Computed values

Calculations on Tl2MgSnTe4 [P4/nbm] with r2SCAN+rVV10 yield a unit cell volume of 522.6 Å³ and a number of formula units Z of 2. With HISS, we obtain for Zr2N [Pnnm] a unit cell volume of 95.31 Å³ and a number of formula units Z of 2. Calculations on K2Na2PbO4 [C2/m] with MACE-MPA-0 (machine-learned potential) yield a unit cell volume (Z = 2) of 318.6 Å³ and a volume per atom of 17.70 Å³. With DFT-PBEsol, we obtain for Cu3Au-type Pd3Sn a unit cell volume (Z = 1) of 62.75 Å³ and a volume per atom of 15.69 Å³. Calculations on K2Be(C2O4)2 [Pnma] with DFT (r2SCAN) yield a unit cell volume of 786.6 Å³ and a number of atoms in the cell of 60. With DFT (r2SCAN), we obtain for Zr6CrAl2 [P-62m] a unit cell volume (Z = 1) of 188.6 Å³. Calculations on SrAl2O4 [P21] with r2SCAN+rVV10 yield a unit cell volume (Z = 4) of 378.8 Å³. With DFT (r2SCAN), we obtain for MgFeCu2 [P1] a unit cell volume of 1078 Å³ and a number of formula units Z of 20. Calculations on CrPd5Ru3 [Imm2] with DFT-PBEsol yield a unit cell volume (18 atoms) of 247.0 Å³. With DFT-PBE, we obtain for HfSi2O6 [C222] a unit cell volume of 306.5 Å³ and a number of atoms in the cell of 18. With PET-OMat-S (machine-learned potential), we obtain for MgO [P63mc] a unit cell volume of 245.6 Å³ and a number of atoms in the cell of 20. With Stillinger-Weber (force field), we obtain for CdHgZnS3 [P3m1] a unit cell volume of 138.6 Å³ and a number of formula units Z of 1.